We ran SevenNet-0 (machine-learned potential) on HfPtAl (P6_3/mmc) and found that its lowest optical-branch frequency at the BZ center (negative for an imaginary mode) is -68.53 1/cm.
When BeZn2S3 (Imm2) (at 6 GPa) is calculated with GGA-PBEsol (remark: without LO-TO splitting), the ω_max(Γ) is 597 1/cm.
We ran vdW-DF2 on LiLuS2 (R-3m) (remark: without LO-TO splitting) and found that its ω_max(Γ) is 287 1/cm.
When InGaP2(001) [zincblende (100)]/cubic PbTiO3(100) is calculated with r²SCAN+rVV10, the closest atomic contact across the interface is 1.88 Å.
We ran r²SCAN on Sr2YAg5S6 (C2/m) and found that its B0 is 62 GPa.
When a Rh(001) coating on Al-terminated LiAlO2(101) is calculated with r²SCAN+rVV10 with HSE06 band edges, the n-type Schottky barrier height is 3.38 eV.
When PbCuScS3 (Cmcm) (temperature: 900, bands: hse06, carriers: electrons, doping: 19) is calculated with strained cells' levels (r²SCAN, without spin-orbit coupling), the CBM deformation potential E_def is 1.0 eV.
When IrIn8Bi2 (P-1) is calculated with r²SCAN, the Bi 6s electron count per atom (filled states) is 1.8, the Bi 6s-band center vs. EF (occupied states) is -10.71 eV, the Bi 6p electron count per atom (filled states) is 3.1 and the Bi 6p-band center vs. EF (occupied states) is -2.56 eV.
When KTlZnSiTe4 (I222) (temperature: 300) is calculated with Boltzmann equation in PET-MAD, on a structure that the potential relaxed and DFT didn't, the coherence (tunnelling) conductivity normalised to total κL at 300 K (BTE, MLIP force constants) is 23.22 %, the four-phonon scattering fraction for heat-carrying phonons at 300 K (BTE, MLIP) is 29.4 %, the MLIP-BTE mean free path Λ50 at 50% thermal conductivity accumulation at 300 K is 2.8 nm, the κL along a at 300 K (MLIP, BTE) is 0.21 W/m·K, the κL along b at 300 K (BTE, MLIP) is 0.23 W/m·K and the c-axis lattice thermal conductivity at 300 K from the Boltzmann transport equation with a machine-learned potential is 0.73 W/m·K.
We ran r²SCAN+rVV10 on amorphous Si69Ge31 oxide (remark: a learned potential made the glass; this method failed its lab check; its conductivities tend to be low) and found that its κAF(300 K) is 0.747 W/m·K and its thermal diffusivity a (T = 300 K) is 0.440 mm²/s.
We ran r²SCAN+rVV10 on Tl4Bi2S5 (Pnma) and found that its S 3p electron count per atom (filled states) is 4.6 and its centre of gravity of the occupied S 3p states with respect to the top of the valence band is -2.32 eV.
We ran r²SCAN on Ca2PdSn3 (Cm) and found that its ρλ product along the least favorable axis is 41.2 ×10⁻¹⁶ Ω m².